Ca2SnGe (P21/m) was studied in DFT-r2SCAN, where its optical dielectric constant (real part, 633 nm) equals 17 and its imaginary part of the dielectric function at 633 nm equals 10.

Within DFT-r2SCAN, Ag3GeF6 (Pnnm) is found to have an optical dielectric constant (real part, 633 nm) of 3.2 and an imaginary part of the dielectric function at 633 nm of 0.27.

La2Cu2In3 (C2/m) was studied in DFT-r2SCAN, where its optical dielectric constant (real part, 633 nm) equals -6.3 and its imaginary part of the dielectric function at 633 nm equals 21.